First-principles data

At the HSE level, CaCrO3 (P-1) shows a calculated min. direct gap of 2.40 eV.
At the HSE level, LiSrIrH6 (F-43m) shows a calculated min. direct gap of 4.77 eV, a calculated band-gap energy (incl. SOC) of 4.43 eV and a calculated direct band gap with SOC of 4.48 eV.
At the HSE level, AlIrCl6 (C2) shows a calculated min. direct gap of 3.80 eV, a calculated band-gap energy (incl. SOC) of 3.72 eV and a calculated direct band gap with SOC of 3.74 eV.
At the HSE level, Sr2BiTaO6 (C2/m) shows a calculated min. direct gap of 3.58 eV, a calculated band-gap energy (incl. SOC) of 2.80 eV and a calculated direct band gap with SOC of 2.97 eV.
At the HSE level, RbLiYCl5 (C2/c) shows a calculated min. direct gap of 6.24 eV and a calculated band-gap energy (incl. SOC) of 6.23 eV.
At the HSE level, RbKPaO4 (I4mm) shows a calculated min. direct gap of 1.03 eV.
At the HSE level, Ca2AuN (R-3m) shows a calculated min. direct gap of 1.34 eV, a calculated band-gap energy (incl. SOC) of 1.22 eV and a calculated direct band gap with SOC of 1.22 eV.
According to HSE, K3Mn2O8 (C2/m) has a calculated min. direct gap of 0.33 eV.
According to HSE, NaCaP3O9 (P-1) has a calculated min. direct gap of 7.60 eV and a calculated band-gap energy (incl. SOC) of 7.53 eV.
According to HSE, CaU2Si2O10(OH)2·5H2O (P21) has a calculated min. direct gap of 4.00 eV, a calculated band-gap energy (incl. SOC) of 3.74 eV and a calculated direct band gap with SOC of 3.75 eV.
At the HSE06+D3 level, Ca2Ta2O7 (C2) shows a calculated min. direct gap of 5.12 eV.
At the HSE level, K2CdSnBr6 (R3) shows a calculated min. direct gap of 3.06 eV, a calculated band-gap energy (incl. SOC) of 2.48 eV and a calculated direct band gap with SOC of 3.01 eV.
At the r²SCAN level, Na3IrO4 (Cmmm) shows a calculated min. direct gap of 1.13 eV and a calculated band-gap energy (incl. SOC) of 0.93 eV.